DFT results

Calculations on crystalline V3TaC4 deposited on a-ZrO2, interfacial oxygen 4.5 nm⁻² with r²SCAN with HSE06 band edges (remark: a learned potential made the glass; doubtful) yield a Φ_Bp of 3.986 eV. Calculations on hexagonal Sr5Mg19Si12 in #189 with r²SCAN yield a minimum Mg–Si interatomic distance of 2.55 Å and a minimum Sr–Si interatomic distance of 3.36 Å. With r²SCAN+U, we obtain for double perovskite La2NiPtO6 (evaluated at temperature T = 300 K) a cutoff frequency for 50% of the phonon heat transport in 100 nm grains of 63 cm-1 and a cutoff frequency for 90% of the phonon heat transport in 100 nm grains of 163 cm-1. With r²SCAN, we obtain for YbRh3B2 in P6/mmm a real permittivity ε′ at 633 nm of -0.62 and an ε″(633 nm) of 20. Calculations on H at an interstitial site (H_i) in monoclinic Ca2BiF in #14 with r²SCAN+rVV10 with HSE06 band edges yield a number of unpaired electrons in the +1 charge state of 0.00, a number of unpaired electrons in the 0 charge state of 1 and a number of unpaired electrons in the -1 charge state of 0.00. With r²SCAN+rVV10, we obtain for orthorhombic K16Cd8OTe15 in #31 a mean atomic volume of 36.4 Å³ per atom. With r²SCAN, we obtain for B2 ruthenium aluminide an orientation-averaged linear expansion coefficient α(300 K) of 7.9 ppm/°C, an average linear thermal expansion coefficient between 300 and 1000 K of 8.7 ppm/°C, a full-QHA average linear expansion coefficient α at 300 K of 8.2 ppm/°C, a thermal expansivity due to electrons of 0.1 ppm/°C, a thermodynamic Gruneisen parameter (300 K) of 1.81 and a thermal pressure slope α_V·K_T at 300 K of 5.1 MPa/K. With r²SCAN, we obtain for hexagonal CaCO3 (calcium carbonate) in #194 a shear modulus G of 18 GPa and a modulus of elasticity of 50 GPa. In experiments on CaCO3 (calcite, R-3c), the shear modulus is 30.7 GPa and the Young's modulus is 85 GPa.